Simulation summary

Al3BS6 [Pmn21] was studied in r2SCAN meta-GGA, where its conventional cell volume (20 atoms) equals 437.6 Å³.